{"compound": "beta-PbO", "space_group": "Pbcm", "system": "N on O's site, in the growth that favours it most", "method": "r²SCAN+rVV10 with HSE06 band edges", "formation energy at the VBM for charge state +2 [eV]": 1.05, "formation energy at the VBM for charge state 0 [eV]": 3.11, "formation energy at the VBM for charge state -1 [eV]": 4.24}
{"compound": "La4Zr3O12", "space_group": "P1, no. 1", "system": "substitutional Al impurity at the Zr site, Wyck. 1a, frac. coords. 0.72 0.41 0.88, most defect-favoring growth limit", "method": "r²SCAN with HSE06 band edges", "formation energy at the VBM for charge state 0 [eV]": 2.53, "formation energy at the VBM for charge state -1 [eV]": 3.89}
{"compound": "RbBiS2", "space_group": "R-3m, no. 166", "method": "HSE06+D3", "net magnetization [μ_B/atom]": 0.00}
{"compound": "HfV5Mo6", "space_group": "Immm", "method": "r²SCAN", "absorptive part of the interband relative permittivity at 0.5 eV": 93, "absorptive part of the interband relative permittivity at 0.75 eV": 50, "absorptive part of the interband relative permittivity at 1 eV": 31, "absorptive part of the interband relative permittivity at 1.25 eV": 26, "absorptive part of the interband relative permittivity at 1.5 eV": 27, "absorptive part of the interband relative permittivity at 2 eV": 27}
{"compound": "Ca3Ni2Si4O14", "space_group": "C2/c", "method": "r²SCAN+U", "distance to the convex hull [meV per atom]": 34, "density [g cm⁻³]": 3.63}
{"compound": "AgBBr4", "space_group": "I-4, no. 82", "method": "r²SCAN", "density [g cm⁻³]": 4.11, "energy relative to competing phases [meV per atom]": 20, "cohesive energy per atom [eV atom⁻¹]": 2.92}
{"compound": "KNa3Zn2Ge2", "space_group": "Pm", "method": "r²SCAN", "NN Zn–Ge separation [Å]": 2.40, "NN Na–Ge separation [Å]": 3.11, "dNN(Na–Na) [Å]": 3.27, "NN K–Ge separation [Å]": 3.32}
{"compound": "FePdS2", "space_group": "P-6m2, no. 187", "method": "PBEsol+DMFT", "maximum dynamically screened moment of a d shell in the paramagnetic state [Bohr magnetons]": 0.625, "largest instantaneous d-shell magnetic moment [Bohr magnetons]": 1.788, "quasiparticle mass enhancement factor m*/mb": 1.578}
{"compound": "InAs", "system": "Ru at an interstitial site", "method": "r²SCAN+rVV10 with HSE06 band edges", "remark": "further charges may be stable", "ε(2+/+) − Ev [eV]": 0.04, "Ec − ε(2+/+) [eV]": 0.38}
{"compound": "film of Cu (100) on Ir2Si (010)", "method": "r²SCAN+rVV10", "work of separation W_sep [J/m2]": 4.25, "shortest interatomic distance across the interface [Å]": 2.46, "work function difference (film minus the substrate) [eV]": -0.637}
{"compound": "CsCl-type NiMn", "system": "ε_[110] = +0.8%, uniaxial", "method": "PBEsol+DMFT", "maximum dynamically screened moment of a d shell in the paramagnetic state [Bohr magnetons]": 3.641, "largest instantaneous d-shell magnetic moment [Bohr magnetons]": 3.773}
{"compound": "K2Tl2Te2Se", "space_group": "C2/m, no. 12", "method": "r²SCAN+rVV10", "electric field gradient Vzz at K [×10²¹ V/m²]": 2.20, "EFG asymmetry parameter η at the K site": 0.18, "abs(CQ) for K [MHz]": 3.21, "highest nuclear quadrupole resonance frequency of potassium [MHz]": 1.62, "EFG asymmetry parameter η at the Tl site": 0.99}
{"compound": "Ba2Pd3PtAs4", "space_group": "P-4m2, no. 115", "method": "r²SCAN", "spectral extent of optical hyperbolicity [eV]": 0.00, "mean imaginary dielectric constant ε₂ due to interband transitions at wavelengths of 800 to 2500 nm": 27}
{"compound": "zinc-blende Si0.5Ge0.5", "system": "germanium–silicon divacancy (V_Ge–V_Si), alloy in an ordered configuration", "method": "HSE", "remark": "v_Ge–v_Si can rearrange into a lower defect", "total magnetization for charge state q = +1 [Bohr magnetons]": 1, "total magnetization for charge state q = -3 [Bohr magnetons]": 1}
{"compound": "HgAs2", "space_group": "P-3m1, no. 164", "system": "conduction electrons", "method": "HSE06 + SOC", "Seebeck coefficient S at room temperature and doping concentration 1e+18 cm⁻³ [μV/K]": -418, "Seebeck coefficient S at room temperature and doping concentration 1e+19 cm⁻³ [μV/K]": -233, "Seebeck coefficient S at room temperature and doping concentration 1e+20 cm⁻³ [μV/K]": -83, "Seebeck coefficient S at room temperature and doping concentration 1e+21 cm⁻³ [μV/K]": -30}
{"compound": "Li2YBiTe4", "space_group": "P2/m", "method": "BEEF-vdW", "heat of formation [eV atom⁻¹]": -0.91}
{"compound": "ordered Au2In0.5Ga0.5Bi", "space_group": "P2/m, no. 10", "method": "r²SCAN", "absorptive part of the interband relative permittivity at 0.5 eV": 85, "absorptive part of the interband relative permittivity at 0.75 eV": 60, "absorptive part of the interband relative permittivity at 1 eV": 60, "absorptive part of the interband relative permittivity at 1.25 eV": 36, "absorptive part of the interband relative permittivity at 1.5 eV": 23, "absorptive part of the interband relative permittivity at 2 eV": 14}
{"compound": "P4/mbm Hf3Si2(100) on P63mc InN(10-10)", "method": "r²SCAN+rVV10 with HSE06 band edges", "remark": "this method failed a lab check: a barrier's change between two metals on one substrate", "n-type Schottky barrier height [eV]": -0.82, "p-type Schottky barrier height [eV]": 1.51}
{"compound": "Y3Pt2", "space_group": "R-3, no. 148", "method": "r²SCAN", "resistivity × MFP, worst axis [×10⁻¹⁶ Ω m²]": 29.9}
{"compound": "V4Co5", "space_group": "I4/mmm, no. 139", "method": "r²SCAN + SOC", "m_orb(V) for M ∥ a [Bohr magnetons]": -0.005}
{"compound": "ZrCu4Zn5", "space_group": "P4/mmm", "method": "r²SCAN", "Zr 4d contribution to N(EF) in states per eV per Zr atom": 1.33, "Cu 3d contribution to N(EF) in states per eV per Cu atom": 0.077, "Zn 3d contribution to N(EF) in states per eV per Zn atom": 0.010}
{"compound": "Tl3Y2PuSe6", "space_group": "C2/m", "method": "r²SCAN+rVV10 shifted to the HSE06 gap", "refractive index n (λ → ∞)": 2.58, "ε∞": 6.68, "real part of the complex refractive index at 589 nm": 2.77, "birefringence in the long-wavelength limit": 0.032, "Δn(589 nm)": 0.023, "photon energy at which the direct absorption coefficient reaches 1 μm⁻¹ [eV]": 2.30}
{"compound": "TiIr3Ga2", "space_group": "Cmmm, no. 65", "method": "r²SCAN", "⟨V_Bader⟩(Ti) [Å^3]": 8.4, "⟨V_Bader⟩(Ir) [Å^3]": 18.8, "⟨V_Bader⟩(Ga) [Å^3]": 10.3}
{"compound": "Cd0.5Fe0.5Pt", "space_group": "P4/mmm, no. 123", "system": "randomly mixed alloy", "method": "r²SCAN", "mean magnitude of ms(Fe) inside atomic spheres [Bohr magnetons]": 3.37, "mean magnitude of ms(Pt) inside atomic spheres [Bohr magnetons]": 0.24}